First-principles data

formula & space group & functional & remark & result \\
\hline
GaAlP2 & P-4m2, no. 115 & GGA-PBEsol & - & cell volume 82.43 Å³; number of formula units Z 1 \\
GaAlN2 & Pmc21, no. 26 & r²SCAN & - & cell volume 87.09 Å³; number of formula units Z 2 \\
SnZnCa & Cmcm, no. 63 & PET-OMat-S (machine-learned potential) & - & cell volume (12 atoms) 298.9 Å³ \\
Sn2NiCo & Pmm2, no. 25 & MACE-MPA-0 (machine-learned potential) & doubtful: it relaxed to a cell whose proportions differ from the given one's by over 8% & cell volume 67.60 Å³; number of formula units Z 1 \\
Al2AsSb & Pmc21, no. 26 & r²SCAN & - & cell volume 208.1 Å³; number of formula units Z 2 \\
Sr6ScRu2O12 & C2/m & r²SCAN & - & cell volume 591.4 Å³; number of formula units Z 2; volume per atom 14.08 Å³ \\
ordered MgS0.5Se0.5 & P-4m2, no. 115 & r²SCAN & - & cell volume 97.27 Å³; number of atoms in the cell 4 \\
EuKPSe4 & P21/m, no. 11 & vdW-DF3-opt2 & - & cell volume (Z = 2) 393.7 Å³; volume per atom 28.12 Å³ \\
NbHf3O8 & C222 & SevenNet-l3i5 (machine-learned potential) & - & cell volume (24 atoms) 338.6 Å³ \\
Sn2BaS5 & Pccn, no. 56 & HSE & - & cell volume (32 atoms) 834.6 Å³; volume per atom 26.08 Å³ \\
Li2CaS2 & P-3m1, no. 164 & PBEsol+D3(BJ) & - & cell volume (5 atoms) 86.93 Å³; volume per atom 17.39 Å³ \\
CoNiCu3 & R3m & MACE-MPA-0 (machine-learned potential) & - & cell volume (hexagonal axes, 15 atoms) 171.8 Å³ \\
SnSi2CGe2 & P3m1, no. 156 & DFT-LDA & - & cell volume (6 atoms) 104.9 Å³; volume per atom 17.48 Å³ \\
Ni4PtSr & P-6m2, no. 187 & r²SCAN & - & cell volume 91.89 Å³; number of formula units Z 1; volume per atom 15.32 Å³ \\
Al4Pt5AgLa2 & Cmmm, no. 65 & GGA-PBEsol & - & cell volume 435.2 Å³; number of atoms in the cell 24 \\
ScNbTcIn & I-4m2 & r²SCAN & - & cell volume 149.0 Å³; number of formula units Z 2 \\
Ga3Ir4Si & Im-3m, no. 229 & LAK & - & cell volume 224.0 Å³; number of atoms in the cell 16; volume per atom 14.00 Å³ \\
Zr4LiCu & Cmmm & r²SCAN & - & cell volume 238.0 Å³; number of formula units Z 2; volume per atom 19.84 Å³ \\
Sn4Se5 & I4/m, no. 87 & GGA-PBEsol & - & cell volume 478.7 Å³; number of atoms in the cell 18; volume per atom 26.60 Å³ \\
HgMoF6 & P63/mmc & PET-OMat-S (machine-learned potential) & doubtful: it relaxed to a cell whose proportions differ from the given one's by over 8% & cell volume 398.6 Å³; number of formula units Z 2 \\
ordered CdS0.25Se0.5Te0.25 & P3m1, no. 156 & r²SCAN & - & cell volume 235.7 Å³; number of atoms in the cell 8; volume per atom 29.46 Å³ \\
Al2GaInLa & Cmcm, no. 63 & r²SCAN & - & cell volume 446.6 Å³; number of atoms in the cell 20 \\
SiSn & R-3m & PET-OMat-S (machine-learned potential) & - & cell volume (hexagonal axes) 331.3 Å³; number of atoms in the cell 12; volume per atom 27.60 Å³ \\
SnMg2O4 & Pbam, no. 55 & HSE & - & cell volume 154.8 Å³; number of formula units Z 2 \\